[r²SCAN+rVV10] Sr₃CoSb₂O₉ [C2/m, No. 12]: quadrupole coupling of ¹²¹Sb = 11.51 mm/s